perovskite BaS3U by r²SCAN+rVV10 -> cohesive energy per atom 5.60 eV per atom, ρ 5.58 g/cc [measured: density 5.6 g/cm³ (GdFeO3 type, X-ray density, X-ray powder diffraction)]
MnNiSe3 in R-3 by r²SCAN -> average net Bader charge per Ni atom 0.63 e, average net Bader charge per Mn atom 1.14 e, average net Bader charge per Se atom -0.59 e
Al4CoGd in Cmcm by r²SCAN -> total magnetic moment per atom 0.00 μ_B/atom
AgAlTe4Zn2 in I-42m by r²SCAN (remark: signs depend on the cell's orientation) -> NLO coefficient d14 -53.6 pm/V
LaGd2Mg3Ir3 in Amm2, 155Gd Mössbauer spectrum by r²SCAN -> Gd Mössbauer isomer shift with respect to a source in SmPd3 0.13 mm/s, quadrupole coupling eQV_zz at the Gd site -2.18 mm/s, principal component of the electric field gradient at the gadolinium site -4.96 ×10²¹ V/m², Gd-site field-gradient asymmetry parameter 0.84
B4La5N9 in Pbcm, at 600 K by r²SCAN -> intragrain lattice thermal conductivity along a for a grain size of 100 nm 1.0 W m⁻¹ K⁻¹, single-grain lattice thermal conductivity κl (b axis, 100 nm grain) 1.1 W m⁻¹ K⁻¹, intragranular κ_lat along the c axis (grain size 100 nm) 1.2 W m⁻¹ K⁻¹
CuNi2RhSc4 in R-3m by r²SCAN -> absorption cross section per unit volume of a small sphere in water from 400 to 700 nm 23 μm²/μm³, absorption cross section per unit volume of a small sphere in water from 700 to 1350 nm 7.1 μm²/μm³
Ni2Sc2Te5 in C2/m by r²SCAN+rVV10 -> formation energy -0.77 eV per atom
β-N4Si3 in P6_3/m, Hf–Mg complex (Hf(Si)–Mg(Si)) by HSE -> total magnetic moment in charge state 0 0 μB, total magnetic moment in charge state -1 1 μB, total magnetic moment in charge state -2 0 μB
Cr2S4Ti in Cm by r²SCAN -> bulk elastic modulus 72 GPa
ordered CaGa0.5Al0.5 in Cmcm by r²SCAN -> imaginary part of the dielectric constant due to interband transitions at 0.5 eV 40, imaginary part of the dielectric constant due to interband transitions at 0.75 eV 22, imaginary part of the dielectric constant due to interband transitions at 1 eV 14, imaginary part of the dielectric constant due to interband transitions at 1.25 eV 27, imaginary part of the dielectric constant due to interband transitions at 1.5 eV 29, imaginary part of the dielectric constant due to interband transitions at 2 eV 13
Cs2SrV3F12 in C2/m by r²SCAN+U -> electron mass 17° off the ab-plane normal 3.0 mₑ, electron effective mass along the b axis 10 mₑ
Ge2P2S6 in Pc, Cl-for-S substitution (Cl(S)), site 2a at 0.48 0.45 0.28 by DD-RSH-CAM -> trap level Et − Ev (+1/-1) 1.57 eV, trap depth Ec − Et (+1/-1) 1.63 eV
Cu2IrPt in R-3m by r²SCAN -> magnon energy bandwidth 221 meV
amorphous Al0.5Si0.5O1.5N0.17 on GaN by r²SCAN with hybrid band edges (remark: a learned potential made the glass; this method failed a lab check: barrier for electrons) -> electron tunneling barrier 3.26 eV
C3Hf2Mo2 in R-3m by HISS -> calculated Eg 0.00 eV